Simulation summary

cubic ZnWO4 (F-43m)
functional: PET-OMAD-S (machine-learned potential)
cell volume V: 618.5 Å³
number of formula units Z: 4

orthorhombic Na3VB6O13 (P212121)
functional: vdW-DF2
cell volume V: 1025 Å³
number of formula units Z: 4
volume per atom: 11.14 Å³

CdCu2 (I4/mmm)
functional: vdW-DF-C09
cell volume V (6 atoms): 83.94 Å³

monoclinic C18H10Br2O2S2 (P21/c)
functional: r²SCAN+D3(BJ)
cell volume V: 786.6 Å³
number of formula units Z: 2

orthorhombic La2CdO2 (Fmmm)
functional: PBEsol
cell volume V (Z = 4): 443.0 Å³
volume per atom: 22.15 Å³

orthorhombic Li2MgCl4 (Cmmm)
functional: r²SCAN
cell volume V: 273.3 Å³
number of atoms in the cell: 14

monoclinic NaNO3 (Cc)
functional: PBEsol
cell volume V: 257.6 Å³
number of atoms in the cell: 20
volume per atom: 12.88 Å³

monoclinic InNbO4
functional: r²SCAN
cell volume V: 145.2 Å³
number of formula units Z: 2
volume per atom: 12.10 Å³

tetragonal CsKNa2Se2 (P4mm)
functional: r²SCAN
cell volume V: 189.6 Å³
number of formula units Z: 1

MgO (Cmc21)
functional: LDA
cell volume V: 91.29 Å³
number of formula units Z: 4
volume per atom: 11.41 Å³

cubic AgCu4In (F-43m)
functional: SevenNet-0 (machine-learned potential)
cell volume V (24 atoms): 346.4 Å³

monoclinic MgCu3O4 (Pm)
functional: PBEsol
cell volume V: 88.97 Å³
number of atoms in the cell: 8

cubic Ba2HfIrO6 (Fm-3m)
functional: r²SCAN
cell volume V (40 atoms): 547.2 Å³
volume per atom: 13.68 Å³

Pd2Pb (P63/mmc)
functional: PET-OMat-S (machine-learned potential)
cell volume V: 111.4 Å³
number of atoms in the cell: 6

rhombohedral TlNdTe2 (R-3m)
functional: r²SCAN+rVV10
cell volume V (hexagonal axes): 430.3 Å³
number of atoms in the cell: 12

tetragonal CaMgPd5P2 (P4/mmm)
functional: r²SCAN
cell volume V (9 atoms): 141.9 Å³

monoclinic Rb2PaCl4F2 (C2/m)
functional: r²SCAN+rVV10
cell volume V: 479.0 Å³
number of formula units Z: 2
volume per atom: 26.61 Å³

Ni6HgIn5 (Pmm2)
functional: r²SCAN+rVV10
cell volume V: 201.8 Å³
number of formula units Z: 1
volume per atom: 16.82 Å³

monoclinic MgZn5S4Te2 (Cm)
functional: r²SCAN
cell volume V: 550.6 Å³
number of formula units Z: 2

monoclinic WAu5 (P2/m)
functional: EAM (force field)
remark: doubtful: it relaxed to a cell whose proportions differ from the given one's by over 8%
cell volume V: 103.9 Å³
number of formula units Z: 1

orthorhombic BaAl2O4 (Ama2)
functional: SevenNet-l3i5 (machine-learned potential)
cell volume V (28 atoms): 430.6 Å³

rhombohedral CdHgSe2 (R3m)
functional: SevenNet-l3i5 (machine-learned potential)
cell volume V (hexagonal axes): 365.2 Å³
number of formula units Z: 3
volume per atom: 30.43 Å³

Pb3CdTe4 (I4/mmm)
functional: r²SCAN
cell volume V (Z = 4): 1064 Å³

SrGa2S4 (I422)
functional: PBEsol+D3(BJ)
cell volume V: 308.9 Å³
number of formula units Z: 2

orthorhombic Ag3Cu2 (Fmmm)
functional: BEEF-vdW
cell volume V (Z = 4): 322.3 Å³

GaBi2AlO6 (R3)
functional: PBE
cell volume V (hexagonal axes, 30 atoms): 360.7 Å³

PtAu5 (Cmmm)
functional: PET-OMat-S (machine-learned potential)
cell volume V: 209.8 Å³
number of atoms in the cell: 12

tetragonal GeSi11 (P-4m2)
functional: LDA
cell volume V: 236.8 Å³
number of atoms in the cell: 12
volume per atom: 19.73 Å³

trigonal NbZr2SiC4 (P3m1)
functional: r²SCAN+D3(BJ)
cell volume V (8 atoms): 113.4 Å³

HfTi3O8 (Pm)
functional: PET-OMAD-S (machine-learned potential)
cell volume V: 208.5 Å³
number of formula units Z: 1

tetragonal Ca5Si3 (I4/mcm)
functional: r²SCAN
cell volume V (32 atoms): 862.1 Å³
volume per atom: 26.94 Å³

tetragonal Rb2MgSnTe4 (I-42m)
functional: r²SCAN+rVV10
cell volume V: 571.7 Å³
number of atoms in the cell: 16